Computed values

PET-OMat-S (machine-learned potential) run on Mn2HgTe3 (I-4m2, #119) (remark: not the ground state) finished: unit cell volume (Z = 2) = 402.4 Å³
SevenNet-0+D3(BJ) (machine-learned potential) run on CIN (R3m, #160) finished: unit cell volume (hexagonal axes, 9 atoms) = 226.1 Å³, volume per atom = 25.13 Å³
LDA run on La2OS2 (Ibam) finished: cell volume V (20 atoms) = 428.8 Å³, volume per atom = 21.44 Å³
r2SCAN run on RbMgInF6 (Imma, #74) finished: cell volume = 599.0 Å³, number of atoms in the cell = 36